Mg4Rh7P6 [Im-3m, no. 229] was studied in r²SCAN, where its plasma frequency equals 2.43 eV, its rms Fermi velocity equals 3.37 ×10⁵ m/s and its resistivity times mean free path equals 30.3 ×10⁻¹⁶ Ω m². Within r²SCAN, Ta2W [P-3m1, no. 164] is found to have a plasma frequency of 6.80 eV, a rms Fermi velocity of 5.64 ×10⁵ m/s, a resistivity times mean free path of 6.57 ×10⁻¹⁶ Ω m², a lowest plasma frequency of 6.60 eV, a highest plasma frequency of 6.90 eV and a resistivity times mean free path along best axis of 6.35 ×10⁻¹⁶ Ω m². Within r²SCAN, Rh5PdAl4 [P4/mmm] is found to have a plasma frequency of 4.05 eV, a rms Fermi velocity of 4.19 ×10⁵ m/s, a resistivity times mean free path of 13.8 ×10⁻¹⁶ Ω m², a lowest plasma frequency of 2.18 eV, a highest plasma frequency of 4.71 eV and a resistivity times mean free path along best axis of 10.3 ×10⁻¹⁶ Ω m². Within r²SCAN, Y3Ir2In3 [P-62m, no. 189] is found to have a plasma frequency of 3.85 eV, a rms Fermi velocity of 4.76 ×10⁵ m/s, a resistivity times mean free path of 17.4 ×10⁻¹⁶ Ω m², a lowest plasma frequency of 3.34 eV, a highest plasma frequency of 4.71 eV and a resistivity times mean free path along best axis of 12.7 ×10⁻¹⁶ Ω m². Within r²SCAN, LaMg6Ag [R-3m, no. 166] is found to have a plasma frequency of 3.92 eV, a rms Fermi velocity of 5.45 ×10⁵ m/s, a resistivity times mean free path of 18.5 ×10⁻¹⁶ Ω m², a lowest plasma frequency of 3.64 eV, a highest plasma frequency of 4.42 eV and a resistivity times mean free path along best axis of 15.1 ×10⁻¹⁶ Ω m². Cu6Au3Zn [P21/m, no. 11] was studied in r²SCAN, where its plasma frequency equals 6.84 eV, its rms Fermi velocity equals 9.32 ×10⁵ m/s, its resistivity times mean free path equals 10.2 ×10⁻¹⁶ Ω m², its lowest plasma frequency equals 6.43 eV, its highest plasma frequency equals 7.37 eV and its resistivity times mean free path along best axis equals 8.95 ×10⁻¹⁶ Ω m². Within r²SCAN, MgTa4Ru5 [P4/mmm, no. 123] is found to have a plasma frequency of 3.67 eV, a rms Fermi velocity of 3.70 ×10⁵ m/s, a resistivity times mean free path of 15.3 ×10⁻¹⁶ Ω m², a lowest plasma frequency of 1.14 eV, a highest plasma frequency of 4.42 eV and a resistivity times mean free path along best axis of 10.6 ×10⁻¹⁶ Ω m². LaIr2GaSn [P4/nmm] was studied in r²SCAN, where its plasma frequency equals 3.64 eV, its rms Fermi velocity equals 3.91 ×10⁵ m/s, its resistivity times mean free path equals 15.7 ×10⁻¹⁶ Ω m², its lowest plasma frequency equals 2.98 eV, its highest plasma frequency equals 3.93 eV and its resistivity times mean free path along best axis equals 13.9 ×10⁻¹⁶ Ω m². Within r²SCAN, Ag6Zn4Al [Cmcm, no. 63] is found to have a plasma frequency of 7.38 eV, a rms Fermi velocity of 12.4 ×10⁵ m/s, a resistivity times mean free path of 11.5 ×10⁻¹⁶ Ω m², a lowest plasma frequency of 6.16 eV, a highest plasma frequency of 8.24 eV and a resistivity times mean free path along best axis of 9.40 ×10⁻¹⁶ Ω m². BaIrPdIn2 [P4/nmm, no. 129] was studied in r²SCAN, where its plasma frequency equals 3.99 eV, its rms Fermi velocity equals 5.01 ×10⁵ m/s, its resistivity times mean free path equals 16.4 ×10⁻¹⁶ Ω m², its lowest plasma frequency equals 2.95 eV, its highest plasma frequency equals 4.42 eV and its resistivity times mean free path along best axis equals 13.4 ×10⁻¹⁶ Ω m². Within r²SCAN, Y4Zn2In5 [P2/m, no. 10] is found to have a plasma frequency of 3.74 eV, a rms Fermi velocity of 4.60 ×10⁵ m/s, a resistivity times mean free path of 17.2 ×10⁻¹⁶ Ω m², a lowest plasma frequency of 2.72 eV, a highest plasma frequency of 4.81 eV and a resistivity times mean free path along best axis of 10.8 ×10⁻¹⁶ Ω m². Within r²SCAN, CaLaPtZn [Amm2] is found to have a plasma frequency of 3.09 eV, a rms Fermi velocity of 4.17 ×10⁵ m/s, a resistivity times mean free path of 23.7 ×10⁻¹⁶ Ω m², a lowest plasma frequency of 2.94 eV, a highest plasma frequency of 3.25 eV and a resistivity times mean free path along best axis of 21.4 ×10⁻¹⁶ Ω m². Within r²SCAN, La3Mg2Pd2Si4 [Immm, no. 71] is found to have a plasma frequency of 2.45 eV, a rms Fermi velocity of 3.48 ×10⁵ m/s, a resistivity times mean free path of 31.3 ×10⁻¹⁶ Ω m², a lowest plasma frequency of 1.90 eV, a highest plasma frequency of 2.92 eV and a resistivity times mean free path along best axis of 25.9 ×10⁻¹⁶ Ω m². Fr4Rb3F8 [C2/m, no. 12] was studied in r²SCAN, where its plasma frequency equals 0.52 eV, its rms Fermi velocity equals 0.68 ×10⁵ m/s, its resistivity times mean free path equals 157 ×10⁻¹⁶ Ω m², its lowest plasma frequency equals 0.23 eV, its highest plasma frequency equals 0.74 eV and its resistivity times mean free path along best axis equals 81.1 ×10⁻¹⁶ Ω m². V12W3Mo [P4/mmm, no. 123] was studied in r²SCAN, where its plasma frequency equals 6.34 eV, its rms Fermi velocity equals 4.22 ×10⁵ m/s, its resistivity times mean free path equals 5.77 ×10⁻¹⁶ Ω m², its lowest plasma frequency equals 5.90 eV, its highest plasma frequency equals 6.55 eV and its resistivity times mean free path along best axis equals 5.37 ×10⁻¹⁶ Ω m². Within r2SCAN+rVV10, La4PSeS2 [P2/m] is found to have a plasma frequency of 4.08 eV, a rms Fermi velocity of 6.25 ×10⁵ m/s, a resistivity times mean free path of 19.3 ×10⁻¹⁶ Ω m², a lowest plasma frequency of 3.65 eV, a highest plasma frequency of 4.30 eV and a resistivity times mean free path along best axis of 17.7 ×10⁻¹⁶ Ω m². MgZn [Cmcm, no. 63] was studied in r²SCAN, where its plasma frequency equals 7.41 eV, its rms Fermi velocity equals 11.6 ×10⁵ m/s, its resistivity times mean free path equals 10.8 ×10⁻¹⁶ Ω m², its lowest plasma frequency equals 6.20 eV, its highest plasma frequency equals 7.96 eV and its resistivity times mean free path along best axis equals 9.28 ×10⁻¹⁶ Ω m². Within r²SCAN, Hf2Co7 [Fmmm] is found to have a plasma frequency of 3.32 eV, a rms Fermi velocity of 2.44 ×10⁵ m/s, a resistivity times mean free path of 13.8 ×10⁻¹⁶ Ω m², a lowest plasma frequency of 2.46 eV, a highest plasma frequency of 3.80 eV and a resistivity times mean free path along best axis of 11.5 ×10⁻¹⁶ Ω m². Within r²SCAN, SmMo6S8 [R-3] is found to have a plasma frequency of 1.45 eV, a rms Fermi velocity of 1.97 ×10⁵ m/s, a resistivity times mean free path of 47.3 ×10⁻¹⁶ Ω m², a lowest plasma frequency of 1.07 eV, a highest plasma frequency of 2.01 eV and a resistivity times mean free path along best axis of 24.1 ×10⁻¹⁶ Ω m². Within r²SCAN, YMg8Ni4 [I4/mmm, no. 139] is found to have a plasma frequency of 3.78 eV, a rms Fermi velocity of 4.29 ×10⁵ m/s, a resistivity times mean free path of 15.9 ×10⁻¹⁶ Ω m², a lowest plasma frequency of 3.29 eV, a highest plasma frequency of 4.01 eV and a resistivity times mean free path along best axis of 14.6 ×10⁻¹⁶ Ω m². Within r²SCAN, CrZn12 [I4/mmm, no. 139] is found to have a plasma frequency of 5.53 eV, a rms Fermi velocity of 8.98 ×10⁵ m/s, a resistivity times mean free path of 15.4 ×10⁻¹⁶ Ω m², a lowest plasma frequency of 5.02 eV, a highest plasma frequency of 6.44 eV and a resistivity times mean free path along best axis of 12.1 ×10⁻¹⁶ Ω m². Within r²SCAN, Ca3MgAu6Ge4 [Imm2, no. 44] is found to have a plasma frequency of 3.40 eV, a rms Fermi velocity of 6.42 ×10⁵ m/s, a resistivity times mean free path of 29.3 ×10⁻¹⁶ Ω m², a lowest plasma frequency of 2.65 eV, a highest plasma frequency of 4.41 eV and a resistivity times mean free path along best axis of 17.8 ×10⁻¹⁶ Ω m². Within r²SCAN, Zr5MoRu4 [P4/mmm, no. 123] is found to have a plasma frequency of 4.57 eV, a rms Fermi velocity of 5.54 ×10⁵ m/s, a resistivity times mean free path of 14.5 ×10⁻¹⁶ Ω m², a lowest plasma frequency of 3.53 eV, a highest plasma frequency of 5.02 eV and a resistivity times mean free path along best axis of 11.7 ×10⁻¹⁶ Ω m². Within r²SCAN, SrPtIn4 [Cmcm] is found to have a plasma frequency of 4.81 eV, a rms Fermi velocity of 8.03 ×10⁵ m/s, a resistivity times mean free path of 18.3 ×10⁻¹⁶ Ω m², a lowest plasma frequency of 3.83 eV, a highest plasma frequency of 5.61 eV and a resistivity times mean free path along best axis of 14.0 ×10⁻¹⁶ Ω m².